Q: What does r²SCAN+SOC give for C8H10BaN4O8 (space group P-1)?
A: The electronic band gap at the r2SCAN+SOC level is 3.97 eV.

Task: estimate the r2SCAN meta-GGA result for MgMnAl2 (space group P4/nmm).
Answer: atomic volume 16.1 Å³ per atom

Q: What does HSE06 hybrid DFT give for chalcopyrite CuAlTe₂(110)/tetragonal InGaAs₂(112) [zincblende (110)], coincidence cell 2 (remark: not checked against measurements)?
A: The valence band step from InGaAs₂ to CuAlTe₂ is 0.01 eV and the conduction band step from InGaAs₂ to CuAlTe₂ is 1.54 eV.

Q: What does r2SCAN meta-GGA give for Y2PS (space group P4/mmm) (remark: metallic, and in good metals electrons carry most of the heat)?
A: The B/G ratio is 1.47, the longitudinal speed of sound is 6.34 km s⁻¹, the v_t is 3.78 km s⁻¹, the mean acoustic wave velocity is 4.19 km s⁻¹, the T_Debye is 445 K and the minimum lattice thermal conductivity κ_min is 0.99 W/(m·K).

Q: What does r²SCAN with HSE06 band edges give for a Co-on-Ta antisite in Sr₂CoTaO₆ (space group Fm3̄m, #225) (remark: further charges may be stable)?
A: The E_ZPL (hole capture, initial charge -2) is 2.12 eV, the E_rel (h⁺ capture at q = -2) is 0.32 eV, the average vibrational quantum for hole capture by a center of charge -2 is 41 meV, the lower bound on the HR factor for hole capture at charge -2 is 7.8, the classical energy barrier for hole capture by multiphonon emission at charge -2 is 2.52 eV and the photoluminescence peak energy for radiative recombination of a valence-band hole with the defect in charge state -2 is 1.80 eV.

Task: estimate the r2SCAN meta-GGA result for Ir2Pt3 (space group R-3m).
Answer: atomic volume 14.9 Å³ per atom

Task: estimate the DFT-LDA result for Al₂B₂P₃Sb (space group P3m1, #156).
Answer: atomic volume 16.4 Å³ per atom

Task: estimate the r²SCAN+SOC result for Na₃Sc(PO₄)₂ (space group C2/m, #12).
Answer: spin splitting of the valence band 0.00 meV, spin-splitting parameter α of the valence band 0.00 eV Å, conduction band spin-splitting energy 0.00 meV and conduction-band spin-splitting coefficient α 0.00 eV Å

Q: What does HSE06+SOC give for p-type carriers in C₁₆H₆O₈Pb₂ (space group C2/m, #12)?
A: The Seebeck coefficient (1e+18 cm⁻³ doping, 300 K) is 602 uV/K, the Seebeck coefficient (1e+19 cm⁻³ doping, 300 K) is 404 uV/K, the Seebeck coefficient (1e+20 cm⁻³ doping, 300 K) is 205 uV/K and the Seebeck coefficient (1e+21 cm⁻³ doping, 300 K) is 32 uV/K.

Task: estimate the r2SCAN meta-GGA result for Ti₃Cu₂Zn₃ (space group Immm, #71).
Answer: bulk modulus K 125 GPa

Task: estimate the HSE06 hybrid DFT result for Ta₃NbCo₄Ge₄ (space group P4̄3m, #215) (+1% uniaxial strain along [110]).
Answer: calculated band gap 1.71 eV

Q: What does Boltzmann equation in r²SCAN+rVV10 give for Ag₂Al₂Te₃S (space group C2, #5)?
A: The proportion of κ_lat due to interband phonon tunnelling at room temperature (r2SCAN with vdW interactions) is 8.30 %, the lattice thermal conductivity anisotropy ratio κ_max/κ_min at room temperature (BTE, r2SCAN) is 1.39, the lattice thermal conductivity along the least conductive direction at room temperature (BTE, r2SCAN) is 0.77 W/(m·K), the mean phonon Γ/ω (r2SCAN+vdW, 300 K) is 3.2 % and the direction-averaged lattice contribution to the thermal conductivity at room temperature from Boltzmann transport theory at the r2SCAN level is 0.95 W/(m·K).